Simulation summary

Task: estimate the r2SCAN meta-GGA result for CuInVO5 (P21/c).
Answer: hole effective mass along b 4.5 m₀

Task: estimate the r2SCAN+rVV10 result for C₈H₁₆HgMnN₁₂S₈ (No. 82).
Answer: effective mass of holes in the c direction 13 m₀

Q: What does r2SCAN+rVV10 give for Al(SeH)Se (Pm)?
A: The effective mass of holes at an angle of 8° to [101̄] is 0.68 m₀, the effective mass of holes at an angle of 9° to [101] is 0.99 m₀ and the hole effective mass along b is 2.7 m₀.

Task: estimate the r2SCAN+U+rVV10 result for K₂CuMnBr₆ (No. 87).
Answer: in-plane (ab) hole effective mass 1.9 m₀ and effective mass of holes in the c direction 0.34 m₀

Task: estimate the r2SCAN meta-GGA result for titanium(IV) oxide (TiO₂) (No. 62).
Answer: effective mass of holes in the c direction 1.4 m₀, hole effective mass along b 3.0 m₀ and hole effective mass along [100] 3.2 m₀
Experimentally, TiO2 (anatase, I41/amd) has a hole mass of 0.8 m_e (298 K).

Q: What does r2SCAN meta-GGA give for K₄PbF₆ (No. 167)?
A: The in-plane (ab) hole effective mass is 7.5 m₀ and the effective mass of holes in the c direction is 7.9 m₀.

Q: What does r2SCAN meta-GGA give for Ca₂GeB₂O₇ (No. 113)?
A: The in-plane (ab) hole effective mass is 8.4 m₀ and the effective mass of holes in the c direction is 7.6 m₀.

Q: What does r2SCAN+rVV10 give for BaH₂At (No. 69)?
A: The effective mass of holes in the c direction is 0.33 m₀, the hole effective mass along b is 2.6 m₀ and the hole effective mass along [100] is 2.7 m₀.

Q: What does r2SCAN meta-GGA give for KP₄N₇ (No. 62)?
A: The hole effective mass along b is 1.0 m₀ and the effective mass of holes in the c direction is 3.3 m₀.

Task: estimate the r2SCAN+U+rVV10 result for Na₃Li₃CrBr₈ (No. 12).
Answer: hole band mass in a direction inclined at 13° to [100] 1.9 m₀, hole effective mass along b 5.1 m₀ and hole effective mass at 13° from the c* axis 5.5 m₀

Q: What does r2SCAN meta-GGA give for Tl₄UO₂(CO₃)₃ (No. 15)?
A: The hole effective mass along b is 1.2 m₀, the effective mass of holes at an angle of 8° to [101̄] is 1.8 m₀ and the effective mass of holes at an angle of 18° to [101] is 3.5 m₀.

Task: estimate the r2SCAN+rVV10 result for Rb3YBi2S6 (C2/m).
Answer: hole band mass in a direction inclined at 2° to [100] 0.81 m₀, hole effective mass along b 0.84 m₀ and hole effective mass at 2° from the c* axis 16 m₀

Q: What does r2SCAN+rVV10 give for BiScCl₆ (No. 5)?
A: The m* of holes at 4° from the normal to (100) is 2.0 m₀, the valence-band hole effective mass at an angle of 4° to c is 3.8 m₀ and the hole effective mass along b is 4.0 m₀.

Task: estimate the r2SCAN+U result for PbFe₂(SeO₃)₄ (No. 1).
Answer: hole effective mass at 20° from the c* axis 1.7 m₀, effective mass of holes at an angle of 23° to [11̄0] 3.5 m₀ and effective mass of holes at an angle of 6° to [110] 8.3 m₀

Task: estimate the r2SCAN meta-GGA result for Si(PO₄)(OH) (No. 15).
Answer: effective mass of holes at an angle of 9° to [101̄] 1.3 m₀, hole effective mass along b 2.5 m₀ and effective mass of holes at an angle of 9° to [101] 3.0 m₀

Task: estimate the r2SCAN+rVV10 result for SrSe₃ (No. 7).
Answer: hole band mass in a direction inclined at 3° to [100] 0.19 m₀, hole effective mass at 3° from the c* axis 1.2 m₀ and hole effective mass along b 1.3 m₀

Task: estimate the r2SCAN meta-GGA result for Cu₃O₂(PO₄) (No. 36).
Answer: effective mass of holes in the c direction 5.8 m₀, hole effective mass along b 8.7 m₀ and hole effective mass along [100] 19 m₀

Q: What does r2SCAN+rVV10 give for C₁₂H₂₈Cs₂MgN₁₂O₂₂ (No. 2)?
A: The hole effective mass along [100] is 7.7 m₀.

Q: What does r2SCAN+rVV10 give for Cs₄Na₂BiP (No. 187)?
A: The in-plane (ab) hole effective mass is 3.8 m₀ and the effective mass of holes in the c direction is 3.8 m₀.

Q: What does r2SCAN+rVV10 give for C₁₄H₁₁ClN₄O₂S (No. 2)?
A: The effective mass of holes at an angle of 7° to [111̄] is 7.3 m₀ and the hole band mass in a direction inclined at 13° to [100] is 37 m₀.

Q: What does r2SCAN meta-GGA give for CdZnO2 (I-42d)?
A: The in-plane (ab) hole effective mass is 1.6 m₀ and the effective mass of holes in the c direction is 1.5 m₀.

Q: What does r2SCAN+rVV10 give for C₆H₈FNO₂ (No. 76)?
A: The in-plane (ab) hole effective mass is 20 m₀ and the effective mass of holes in the c direction is 14 m₀.

Task: estimate the r2SCAN+U result for inverse spinel diiron nickel tetraoxide (No. 74).
Answer: hole effective mass along [100] 1.3 m₀, effective mass of holes in the c direction 1.9 m₀ and hole effective mass along b 2.0 m₀

Q: What does r2SCAN meta-GGA give for Gd₃CuSnS₇ (No. 173)?
A: The in-plane (ab) hole effective mass is 1.1 m₀ and the effective mass of holes in the c direction is 3.0 m₀.